Calculated properties

Q: What does PBEsol give for monoclinic Y₅Ge₂O₁₂ in No. 12?
A: The average DOS within approximately ±0.4 eV of the Fermi level is 0.649 states/eV per atom, the Hill shear modulus is 72.40 GPa, the modulus of elasticity (Hill average) is 189.6 GPa, the Hill-averaged Poisson ratio is 0.309, the longitudinal wave speed c_L in a polycrystal is 6.934 km s⁻¹ and the polycrystalline shear wave velocity is 3.646 km s⁻¹.

Task: estimate the WC result for monoclinic InAu₅Sb₂ in No. 11.
Answer: average DOS within approximately ±0.4 eV of the Fermi level 0.350 states/eV per atom

Q: What does r2SCAN give for rhombohedral Si₄As₇N in No. 146?
A: The average DOS within approximately ±0.4 eV of the Fermi level is 0.163 states/eV per atom and the SiN₂–SiAs₂ mixing energy (Pa-3 endmembers as reference) is 186.1 meV/atom.

Q: What does BEEF-vdW give for a Cr_{Pt} center in L12 Fe₃Pt in No. 221 (1 in 8) (remark: doubtful)?
A: The average DOS within approximately ±0.4 eV of the Fermi level is 1.091 states/eV per atom, the DOS spin polarization near E_F is -58.43 %, the total spin moment m_s of the cell is 62.63 Bohr magnetons and the largest local magnetic moment (spin contribution) is 2.939 Bohr magnetons.

Q: What does r2SCAN give for orthorhombic Yb₂Ag₃RuSi₄ in No. 21?
A: The average DOS within approximately ±0.4 eV of the Fermi level is 2.288 states/eV per atom, the highest Gamma-point phonon wavenumber of the calculated cell is 455.3 cm^-1 and the YbRu₂Si₂–YbAg₂Si₂ mixing energy (I4/mmm endmembers as reference) is 47.84 meV/atom.

Q: What does vdW-DF give for a neutral Ni-on-Fe antisite in Sr2FeNiO6 in Fm-3m (40-atom cell)?
A: The average DOS within approximately ±0.4 eV of the Fermi level is 0.742 states/eV per atom and the largest local magnetic moment (spin contribution) is 2.597 Bohr magnetons.

Task: estimate the r2SCAN result for a Ca_{Ba} center in hexagonal BaTiBi₃ in No. 194 (1 in 6).
Answer: average DOS within approximately ±0.4 eV of the Fermi level 0.591 states/eV per atom

Task: estimate the rev-vdW-DF2 result for a Ti_{Sc} center in tetragonal Sc₂NiAl₈ in No. 123 (1 in 8).
Answer: average DOS within approximately ±0.4 eV of the Fermi level 0.340 states/eV per atom

Task: estimate the PBEsol result for Pt3AuPd2Cu6 in I4mm (-1.5% biaxial strain in the (100) plane) (remark: doubtful: the average over energy may be far from the value at the Fermi level itself, and can even change the other way).
Answer: average DOS within approximately ±0.4 eV of the Fermi level 0.792 states/eV per atom

Task: estimate the r2SCAN result for tetragonal Co₂HfGe₂ in No. 139.
Answer: average DOS within approximately ±0.4 eV of the Fermi level 0.585 states/eV per atom

Q: What does TM give for monoclinic CuPtCo₂O₄ in No. 13 (at 4 GPa)?
A: The average DOS within approximately ±0.4 eV of the Fermi level is 0.305 states/eV per atom.

Task: estimate the r2SCAN result for orthorhombic La₅PdCu₂ in No. 69.
Answer: average DOS within approximately ±0.4 eV of the Fermi level 1.165 states/eV per atom